Calculations on triclinic C14H22Cd2N6O12 (P-1, no. 2) with r2SCAN+rVV10 yield a unit cell volume of 519.7 Å³, a number of atoms in the cell of 56 and a volume per atom of 9.280 Å³.
Calculations on orthorhombic ZnTe (Cmcm, no. 63) with PET-OMat-S (machine-learned potential) yield a unit cell volume of 193.6 Å³, a number of formula units Z of 4 and a volume per atom of 24.20 Å³.